Calculated properties

| Compound | Space group | Theory | Remark | Total magnetic moment per atom [μB per atom] |
|---|---|---|---|---|
| Rh2ZrGa | Fm-3m | PBE | - | 0.00 |
| Mg2Pt2In | P-3m1 | r2SCAN | - | 0.00 |
| AgCdPS₄ | I4̄ | r²SCAN+rVV10 | - | 0.00 |
| Fe₆InGaSn₂ intermetallic | R3m | r2SCAN | - | 1.44 |
| vanadium technetium oxide VTcO₄ | Pc | r²SCAN+U | - | 0.00 |
| copper niobium selenide CuNb₃Se₆ | P6₃22 | r²SCAN+rVV10 | the magnetic order is undecided | 0.00 |
| Rb₆Po₂S | Pnma | r²SCAN+rVV10 | - | 0.00 |
| PbF2 | P42/mnm | PBE | - | 0.00 |
| CrSbTe₃ | Pnma | r²SCAN+rVV10 | - | 0.00 |
| thorium hafnium telluride ThHfTe₄ | P2/m | r²SCAN+rVV10 | - | 0.00 |
| ZrNb2ON4 | Cmcm | r2SCAN | - | 0.00 |
| potassium lead bromide KPbBr₃ | Cmcm | r²SCAN+rVV10 | - | 0.00 |